HSE06 predicts that BaAuSb (P-6m2, No. 187) has a computed band gap of 0.0 eV.
r²SCAN+rVV10 gives Cu2MnHfS4 (Pc, No. 7) an energy above competing phases of 7 meV/atom.
r²SCAN+U+rVV10 predicts that KSrCrCl6 (P-31c, No. 163) has a volume of 29 Å³/atom.
r2SCAN predicts that NiPdAu (P4/nmm, No. 129) has a formation energy of 0.0 eV/atom.
r²SCAN with HSE06 band edges gives a-Al2O3 covered by crystalline Zr3W (remark: a learned potential made the glass; doubtful) a hole barrier of 4.745 eV.
r2SCAN predicts that Nb2BN (Cmcm, No. 63) has an interband ε2 (3 eV) of 18 and an interband ε2 (5 eV) of 9.2.
r2SCAN gives MgHg2 (I4/mmm, No. 139) a rms displacement at 298 K (Mg, c) of 0.124 Å, a rms displacement at 298 K (Mg, perpendicular to c) of 0.194 Å, a rms displacement at 298 K (Hg, c) of 0.124 Å and a rms displacement at 298 K (Hg, perpendicular to c) of 0.174 Å.
r²SCAN+rVV10 gives NaZn2(SO3)2(OH)·H2O (P-1, No. 2) an elastic constant (C45) of 2.3 GPa, an elastic constant (C46) of 1.0 GPa and an elastic constant (C56) of -7.0 GPa.